Simulation summary

r2SCAN predicts that ZrMn2 (P63/mmc) has a cell volume V (Z = 4) of 199.8 Å³.
optB88-vdW gives Ti<sub>2</sub>SiGe (Pmmm) a cell volume V of 62.64 Å³ and a number of formula units Z of 1.
r2SCAN gives Zn<sub>3</sub>In<sub>2</sub>O<sub>6</sub> (P1) a cell volume V of 554.0 Å³, a number of formula units Z of 4 and a volume per atom of 12.59 Å³.
PBEsol gives calcite-type InBO3 (R-3c) a cell volume V (hexagonal axes) of 315.4 Å³, a number of formula units Z of 6 and a volume per atom of 10.51 Å³.
r2SCAN predicts that CaNi<sub>4</sub>As<sub>2</sub> (P4<sub>2</sub>/mnm) has a cell volume V (Z = 2) of 195.2 Å³.
PBE gives DyCo5Ni4Ge4 (I4/mcm) a cell volume V of 727.4 Å³ and a number of atoms in the cell of 56.
Stillinger-Weber (force field) predicts that Cd<sub>2</sub>HgSeTe<sub>2</sub> (I-4m2) has a cell volume V (12 atoms) of 380.4 Å³ and a volume per atom of 31.70 Å³.
r2SCAN predicts that KGdBeS3 (Cmcm) has a cell volume V of 576.0 Å³, a number of formula units Z of 4 and a volume per atom of 24.00 Å³.
PET-OMat-S (machine-learned potential) predicts that dizirconium silicide (I4/mcm) has a cell volume V (Z = 4) of 233.7 Å³ and a volume per atom of 19.47 Å³.
HSE06 gives Heusler MnCo<sub>2</sub>Ge a cell volume V (Z = 4) of 188.3 Å³.
r2SCAN predicts that Zr<sub>6</sub>TiGeO<sub>16</sub> (C2) has a cell volume V (Z = 2) of 530.8 Å³.
r2SCAN gives MgZnSnO4 (Imma) a cell volume V of 320.9 Å³, a number of formula units Z of 4 and a volume per atom of 11.46 Å³.
HSE06 predicts that ZrNi<sub>5</sub> (Cmmm) has a cell volume V (Z = 2) of 144.0 Å³.
rVV10 gives NbS<sub>2</sub>Br<sub>2</sub> (C2/m) a cell volume V (20 atoms) of 495.3 Å³.
r2SCAN gives Pb<sub>3</sub>Sn<sub>3</sub>S<sub>4</sub>Se<sub>2</sub> (P3m1) a cell volume V of 319.9 Å³ and a number of atoms in the cell of 12.
r2SCAN predicts that Rb<sub>3</sub>MoO<sub>4</sub>(OH) (C2) has a cell volume V of 753.2 Å³ and a number of atoms in the cell of 40.
PBEsol predicts that Hf<sub>4</sub>Sb<sub>2</sub>AsP (P-3m1) has a cell volume V of 164.3 Å³ and a number of formula units Z of 1.
PET-OMat-S (machine-learned potential) gives Hg4S2SeTe (P3m1) a cell volume V of 242.7 Å³, a number of formula units Z of 1 and a volume per atom of 30.34 Å³.
r2SCAN predicts that NbRh<sub>4</sub>Be<sub>3</sub> (P4/mmm) has a cell volume V (Z = 1) of 96.64 Å³.
PBEsol predicts that La<sub>3</sub>CSb (Pm-3m) has a cell volume V (Z = 1) of 133.8 Å³.
PBE predicts that Mg<sub>6</sub>BiSb<sub>3</sub> (Cm) has a cell volume V of 538.9 Å³, a number of formula units Z of 2 and a volume per atom of 26.94 Å³.
r2SCAN predicts that KBa<sub>2</sub>V<sub>4</sub>Si<sub>2</sub>N<sub>11</sub> (P4bm) has a cell volume V (40 atoms) of 579.6 Å³ and a volume per atom of 14.49 Å³.
PBEsol gives YRe<sub>2</sub>SiC (Cmcm) a cell volume V of 306.7 Å³ and a number of atoms in the cell of 20.
SevenNet-0 (machine-learned potential) gives CoNiZn2 (P4/mmm) (remark: doubtful: it relaxed to a cell whose proportions differ from the given one's by over 8%) a cell volume V of 47.82 Å³ and a number of formula units Z of 1.
AM05 predicts that InGaS<sub>2</sub>Te (Cc) has a cell volume V (Z = 4) of 583.7 Å³ and a volume per atom of 29.19 Å³.
r2SCAN+rVV10 gives Ga<sub>5</sub>BiP<sub>4</sub> (Pmm2) a cell volume V of 431.4 Å³ and a number of formula units Z of 2.
r2SCAN gives sulvanite Cu<sub>3</sub>VS<sub>4</sub> a cell volume V of 155.3 Å³, a number of atoms in the cell of 8 and a volume per atom of 19.41 Å³.
r2SCAN gives ReRu<sub>3</sub> (P6<sub>3</sub>/mmc) a cell volume V (Z = 2) of 110.0 Å³.
rVV10 predicts that RaGa<sub>2</sub>Br<sub>6</sub> (R3) has a cell volume V (hexagonal axes, Z = 3) of 972.3 Å³.
r2SCAN gives Y<sub>3</sub>MnNi<sub>8</sub> (R3m) a cell volume V (hexagonal axes) of 516.6 Å³, a number of atoms in the cell of 36 and a volume per atom of 14.35 Å³.
PBEsol gives Sc<sub>2</sub>HfPd (P4/mmm) a cell volume V (Z = 1) of 78.75 Å³.
r2SCAN gives HfGe (P21/m) a cell volume V (Z = 6) of 217.8 Å³.